Computed values

* LiMgFeCr2VO8 in P-1: DFT-r2SCAN unit cell volume (28 atoms) 284.2 Å³
* Sr2HgAsSb in Cmc21: BEEF-vdW unit cell volume (20 atoms) 653.0 Å³
* Hg3Se2Te in Imm2: DFT-r2SCAN unit cell volume 377.4 Å³, number of atoms in the cell 12, volume per atom 31.45 Å³
* MnFeAs in F-43m: DFT-PBE unit cell volume 167.2 Å³, number of formula units Z 4, volume per atom 13.93 Å³
* BaSrGe3 in Cmcm: DFT-r2SCAN unit cell volume 571.1 Å³, number of atoms in the cell 20
* RhClBr2 in C2/m: MACE-MPA-0+D3(BJ) (machine-learned potential) unit cell volume 401.3 Å³, number of formula units Z 4, volume per atom 25.08 Å³
* BaGe2P2 in P4_2mc: r²SCAN+rVV10 unit cell volume 493.8 Å³, number of formula units Z 4
* HfPtSe4 in C2/m: PBE+D3(BJ) unit cell volume (24 atoms) 554.8 Å³
* KMgP in P4/nmm: DFT-r2SCAN unit cell volume 149.2 Å³, number of formula units Z 2
* Ge2S3Se in Cm: r²SCAN+D3(BJ) unit cell volume 321.9 Å³, number of formula units Z 2
* CdHgZn2Se4 in Cm: PET-OMat-S (machine-learned potential) unit cell volume 429.7 Å³, number of formula units Z 2
* A-type cerium sesquioxide: r²SCAN+rVV10 unit cell volume 77.65 Å³, number of formula units Z 1, volume per atom 15.53 Å³